Calculations on Ti₈CoSb₂ [No. 12] with r²SCAN yield a magnetic moment of 0.00 Bohr magnetons per atom.
Calculations on a neutral Ca interstitial in Ca2Ag [Pnma] (24-atom cell) with HSE yield a D(E) averaged from about 0.4 eV below to about 0.4 eV above E_F of 0.662 states/eV per atom.
Calculations on ScPbIO₆ [No. 149] with MACE-MPA-0 (machine-learned potential) yield a compression modulus of 83 GPa.
Calculations on WNb₄ [No. 12] with r²SCAN yield a ρ of 10.54 g/cc, an average nearest-neighbor distance ⟨d_NN⟩ of 2.799 angstrom, a cell parameter a of 13.48 angstrom, a unit cell dimension b of 4.623 angstrom, a unit cell dimension c of 2.835 angstrom and a lattice angle β of the conventional cell of 98.03 °.
Calculations on TiSe3 [P21/m] with rVV10 yield a D(E) averaged from about 0.4 eV below to about 0.4 eV above E_F of 0.233 states/eV per atom, a G_VRH of 16.94 GPa, a polycrystalline Young's modulus (Hill) of 43.62 GPa, a maximum zone-centre vibrational frequency of the computational cell of 308.0 cm^-1 and a ν (Hill average) of 0.287.
Calculations on Zr₂Fe₃Ga₄ [No. 69] with r²SCAN yield a maximum ρλ over the transport axes of 29.9 ×10⁻¹⁶ Ω m² and a current spin polarization of 45 %.
With r2SCAN+rVV10, we obtain for Ba₆AlSb₂ [No. 189] a g(E_F) of 0.58 per eV per atom.
With r2SCAN+U, we obtain for Ho₂Cu₂O₅ [No. 33] a formation energy from the elements of -2.58 eV atom⁻¹.
Calculations on MgSnO₃ (magnesium metastannate) [No. 161] (temperature: 300 K) with r²SCAN yield a cutoff frequency for 50% of the phonon heat transport in 100 nm grains of 108 cm^-1 and a cutoff frequency for 90% of the phonon heat transport in 100 nm grains of 214 cm^-1.
With r²SCAN, we obtain for Y₅ZrP₆ [No. 12] a maximum ρλ over the transport axes of 35.6 ×10⁻¹⁶ Ω m².
With r²SCAN, we obtain for KBiW₂O₈ (potassium bismuth double tungstate) [No. 15] (temperature: 300 K) a frequency at which the normalised accumulated lattice thermal conductivity reaches 50% of 59 cm^-1 and a frequency at which the normalised accumulated lattice thermal conductivity reaches 90% of 415 cm^-1.
Calculations on a neutral As-on-P antisite defect (site 1 of 6) in ordered In₀.₈₇₅Ga₀.₁₂₅P₀.₇₅As₀.₂₅ [No. 6] (pure-element reservoirs, 32-atom supercell) with GGA-PBEsol yield an E_form of 0.11 eV.
Calculations on aluminate sodalite Ca₄Al₆O₁₂Te with r²SCAN yield a compression modulus of 94 GPa.
Calculations on GdPdSb [No. 186] with r²SCAN yield a V_zz at the Gd nucleus of 2.56 ×10²¹ V/m², a η of the EFG at Gd of 0.00, a magnitude of C_Q(Gd) of 78.5 MHz, a Gd NQR frequency ν_NQR (highest line) of 39.2 MHz, a V_zz at the Pd nucleus of 0.30 ×10²¹ V/m² and a η of the EFG at Pd of 0.25.
Calculations on S substituting for P in Sr4PSe2 [Cmcm] (1 in 6) with r²SCAN yield an energy of substitution of -1.01 eV.
With r²SCAN, we obtain for Cs₂RbOs₃O₁₂ [No. 166] a DOS at the Fermi level (SOC included) of 0.15 per eV per atom.
Calculations on Hf₄S [No. 13] with r²SCAN yield a Hf-5d N(E_F) per eV per Hf atom of 0.57 and a S-3p N(E_F) per eV per S atom of 0.038.
With r²SCAN, we obtain for SrCaS2 [R-3m] a V/N of 25.3 Å³ per atom.
Calculations on F substituting for O in Nd(IO₃)₃ (neodymium(III) iodate) [No. 14] (4e Wyckoff site, (x, y, z) = (0.13, 0.6, 0.49)) with r2SCAN with HSE06 band edges (remark: further charges may be stable; 4f levels left out) yield a transition level ε(+1/−1) measured from the VBM of 2.72 eV and a transition level ε(+1/−1) measured down from the CBM of 2.18 eV.
With r2SCAN+U shifted to the HSE06 gap, we obtain for Mg5Ti13O30 [Cm] a calculated excess of the optical onset over the energy gap of 0.11 eV, an absorption threshold for vertical transitions at α = 10 μm⁻¹ of 1.14 eV, a direct absorption coefficient at 589 nm of 3.1 per μm and a limiting efficiency of a 0.5-micrometre-thick solar cell based on the direct absorption spectrum of 24.6 %.
Calculations on Ir₂AuZn₃ [No. 65] with GGA-PBEsol (remark: without LO-TO splitting) yield a top zone-centre optical mode of 223 cm^-1.
Calculations on interstitial N in O-Sc glass (40 at.% Sc, balance O) with HSE (remark: this method failed its lab check; a learned potential made the glass) yield a standard deviation over sites of the +1/0 transition level above the valence band edge of 0.49 eV, a standard deviation over sites of the 0/-1 transition level above the valence band edge of 0.26 eV, a standard deviation over sites of the -1/-2 transition level above the valence band edge of 0.35 eV, a standard deviation over sites of the -2/-3 transition level above the valence band edge of 0.33 eV, a standard deviation over sites of the +1/-1 transition level above the valence band edge of 0.35 eV and a standard deviation over sites of the -1/-3 transition level above the valence band edge of 0.21 eV.
With r2SCAN+rVV10, we obtain for Ni₂VTeSe₂ [No. 11] an average Bader volume of Ni of 12.1 Å3, an average Bader volume of V of 10.0 Å3, an average Bader volume of Te of 30.7 Å3 and an average Bader volume of Se of 26.1 Å3.
With r²SCAN, we obtain for Ti₃AlN [No. 221] an ε_2 at 0.5 eV excluding the intraband (Drude) term of 61, an ε_2 at 0.75 eV excluding the intraband (Drude) term of 33, an ε_2 at 1 eV excluding the intraband (Drude) term of 25, an ε_2 at 1.25 eV excluding the intraband (Drude) term of 19, an ε_2 at 1.5 eV excluding the intraband (Drude) term of 15 and an ε_2 at 2 eV excluding the intraband (Drude) term of 19.
With HSE, we obtain for interstitial Cl at the MoSi₂(110)/Si(111) interface (1.95×10¹⁴ cm⁻²) (remark: another sort of site lies lower; a nearly equal site gives another shift; a lone dopant may differ; an idealized interface; the same calculation in r2SCAN failed its lab check) an electron barrier change due to interface doping, Φ_Bn(doped) − Φ_Bn(clean) of 0.11 eV.
With r²SCAN, we obtain for NaScSi₂O₆ pyroxene an elastic constant C46 of 0.9 GPa.
With r2SCAN+rVV10, we obtain for Fr₂NaAcBr₆ [No. 225] a Br NQR frequency ν_NQR (highest line) of 12.1 MHz.
With r2SCAN+U, we obtain for Li2Cr(CO3)(PO4) [P21] a V/N of 10.7 Å³ per atom.
With r2SCAN+rVV10, we obtain for an orthorhombic SrHfO₃(010)/fcc Au(100) stack (remark: this method missed its lab check) an out-of-plane static permittivity of the film's bulk crystal of 29.0 and a clamped-ion bulk permittivity of the film material in the film thickness direction of 4.09.
With HSE, we obtain for LiBC₂O₄F₂·2H₂O [No. 14] a calculated band gap of 5.14 eV.
With HSE06 with spin–orbit coupling, we obtain for conduction electrons in As₂TeSe₂ [No. 160] a highest power factor normalised by the relaxation time at 300 K of 21 ×10¹⁰ W/(m K² s), a highest power factor normalised by the relaxation time at 600 K of 62 ×10¹⁰ W/(m K² s) and a highest power factor normalised by the relaxation time at 900 K of 110 ×10¹⁰ W/(m K² s).
Calculations on CrCu₄₇Sn₁₆ [No. 8] with r²SCAN yield a shear modulus of elasticity of 48 GPa and a modulus of elasticity of 128 GPa.